Calculated properties

crystal  symmetry  functional  conventional cell volume (hexagonal axes, 12 atoms) [Å³]
Hf₂InN  R3m  GGA-PBEsol  197.2